{"compound": "NaPtF₆", "space_group": "#149", "method": "r²SCAN", "total spin moment [μB per formula unit]": 0.00}
{"compound": "TaV2Sb", "space_group": "Ama2", "method": "r²SCAN", "total spin moment [μB per formula unit]": 0.00}
{"compound": "Hf₂ReOs", "space_group": "#225", "method": "GGA-PBEsol", "total spin moment [μB per formula unit]": 0.00}
{"compound": "KSr₂Ta₃O₁₀", "space_group": "#123", "method": "HSE", "total spin moment [μB per formula unit]": 0.00}
{"compound": "NaCl-type plutonium arsenide", "method": "GGA-PBEsol", "remark": "other calculations of this phase find no net moment", "total spin moment [μB per formula unit]": 4.98}
{"compound": "Ce₂Ni₃Ru₃B₄", "space_group": "#10", "method": "r²SCAN", "total spin moment [μB per formula unit]": 1.09}
{"compound": "K₂Pd₃SnSe₆", "space_group": "#166", "method": "r²SCAN", "total spin moment [μB per formula unit]": 0.00}
{"compound": "HfZrCl₈", "space_group": "#3", "method": "r2SCAN+rVV10", "total spin moment [μB per formula unit]": 0.00}
{"compound": "WSb₂O₆", "space_group": "#42", "method": "r2SCAN+rVV10", "total spin moment [μB per formula unit]": 0.00}
{"compound": "ThOs2", "space_group": "Fd-3m", "method": "GGA-PBE", "total spin moment [μB per formula unit]": 0.00}
{"compound": "NiO (nickel oxide)", "space_group": "#166", "method": "LAK", "total spin moment [μB per formula unit]": 0.00}
{"compound": "Zr3AuGa", "space_group": "Pmc21", "method": "r²SCAN", "total spin moment [μB per formula unit]": 0.00}
{"compound": "MgFeGa", "space_group": "Pmma", "method": "r²SCAN", "total spin moment [μB per formula unit]": 0.00}
{"compound": "CsTi₃SnBi₄", "space_group": "#191", "method": "r2SCAN+rVV10", "remark": "the magnetic order is undecided", "total spin moment [μB per formula unit]": 1.78}
{"compound": "Ni₂MnGeO₆", "space_group": "#146", "method": "r2SCAN+U", "total spin moment [μB per formula unit]": 1.0}
{"compound": "CaIn2O4", "space_group": "Pnma", "method": "r2SCANh", "total spin moment [μB per formula unit]": 0.00}